{"compound": "Nb6SnBi", "space_group": "Pm-3", "system": "recoil-free γ-ray resonance absorption by tin-119", "method": "DFT-r2SCAN", "Sn Mössbauer isomer shift with respect to CaSnO3 or SnO2 [mm/s]": 1.37, "quadrupole splitting (QS) at the Sn site [mm/s]": 0.00}
{"compound": "BaNbRhAs2", "space_group": "I-4m2", "method": "DFT-r2SCAN", "elastic tensor component C11 [GPa]": 114, "elastic tensor component C12 [GPa]": 72.3, "elastic tensor component C13 [GPa]": 57.2, "elastic tensor component C33 [GPa]": 91.9, "elastic tensor component C44 [GPa]": 16.1, "elastic tensor component C66 [GPa]": 31.4}
{"compound": "YPt5Si", "space_group": "P4/mmm", "method": "DFT-r2SCAN", "N(EF) with SOC [per eV per atom]": 0.25, "cohesive energy including spin-orbit coupling [eV per atom]": 5.86}
{"compound": "cryolite-type sodium hexahydroaluminate", "system": "at a temperature of 300 K", "method": "DFT-r2SCAN", "median mean free path of heat-carrying phonons [nm]": 21, "v_median of heat-carrying phonons [km/s]": 3.3, "median heat-carrier lifetime [ps]": 4.6}
{"compound": "SiSe2 (silicon(IV) selenide)", "space_group": "P21/c", "system": "Si self-interstitial, growth conditions most conducive to defect formation", "method": "r2SCAN+rVV10 with HSE06 band edges", "formation energy ΔEf with the Fermi level at the center of the bandgap [eV]": 2.28}
{"compound": "Mg2Pd3In (02-21) surface", "space_group": "R-3m", "method": "DFT-r2SCAN", "WF [eV]": 4.0}
{"compound": "wurtzite cadmium monosulfide", "system": "under uniaxial strain of +2% in the [0001] direction", "expt.": "unstrained CdS (P63mc): electronic permittivity 5.26, refractive index 2.5 (average index)", "method": "AM05", "remark": "doubtful", "mean electronic dielectric constant ε∞": 6.127, "polarization-averaged long-wavelength refractive index": 2.475}
{"compound": "Ca3Cd4ZnO8", "space_group": "C2/m", "method": "DFT-r2SCAN", "DOS effective mass md* of the conduction band [m_0]": 0.27, "conduction band effective density of states Nc at 300 K [cm⁻³]": 3.5e+18, "energy separation between the two lowest conduction bands [eV]": 3.49, "hole effective mass mh* [m_0]": 1.1, "hole density-of-states effective mass [m_0]": 3.5, "valence-band effective DOS at 300 K [cm⁻³]": 1.6e+20}
{"compound": "Lu2AlInO6", "space_group": "P21/c", "method": "DFT-PBEsol", "wavenumber of the lowest-lying optical phonon at the Brillouin zone centre (negative if imaginary) [cm⁻¹]": 68.36, "mean electronic dielectric constant ε∞": 4.416, "polarization-averaged long-wavelength refractive index": 2.102}
{"compound": "Nd2ThS5", "space_group": "Pnma", "method": "DFT-r2SCAN", "EFG tensor eigenvalue Vzz for Th [×10²¹ V/m²]": 15.5, "asymmetry parameter η of the Th EFG tensor": 0.39, "Th quadrupolar coupling constant CQ (absolute value) [MHz]": 1163, "highest-frequency Th NQR line [MHz]": 339}
{"compound": "bismuth(0001) on M′-fergusonite-structured yttrium tantalate (010)", "method": "r2SCAN+rVV10", "equilibrium interfacial distance d0 [Å]": 2.43}
{"compound": "Pnma Sb2Se3(100) on P-4m2 AlInAs2(100) [zincblende (110)]", "method": "r2SCAN+rVV10 with HSE06 band edges", "VBM of Sb2Se3 relative to AlInAs2 [eV]": -0.80, "CBM of Sb2Se3 relative to AlInAs2 [eV]": -0.86}
{"compound": "Sc6NiRu5", "space_group": "Immm", "method": "DFT-r2SCAN", "imaginary dielectric function ε2 (interband only) at 0.5 eV": 51, "imaginary dielectric function ε2 (interband only) at 0.75 eV": 20, "imaginary dielectric function ε2 (interband only) at 1 eV": 11, "imaginary dielectric function ε2 (interband only) at 1.25 eV": 9.9, "imaginary dielectric function ε2 (interband only) at 1.5 eV": 9.8, "imaginary dielectric function ε2 (interband only) at 2 eV": 10}
{"compound": "V5Se2", "space_group": "I4/mmm", "system": "in the unit cell of Nb5Se2", "method": "PBEsol+DMFT", "maximum long-time d-shell magnetic moment in the paramagnetic phase [μB]": 0.777, "max. d-shell μ_inst [μB]": 2.141, "quasiparticle mass enhancement factor m*/mb": 1.607}
{"compound": "C6H4Cl2CoN2", "space_group": "Pnma", "method": "r2SCAN+rVV10", "Co 3d electron count per atom (filled states)": 7.3, "band center ε_3d − E_VBM of occupied Co states [eV]": -2.05, "C 2p electron count per atom (filled states)": 2.6, "band center ε_2p − E_VBM of occupied C states [eV]": -5.53, "N 2p electron count per atom (filled states)": 3.4, "band center ε_2p − E_VBM of occupied N states [eV]": -4.14}
{"compound": "β-SrGe(PO4)2", "system": "neutral Sr vacancy, Sr-rich growth conditions", "method": "DFT-r2SCAN", "formation energy without structural relaxation [eV]": 12.73, "change in net magnetisation [μB]": 0.0}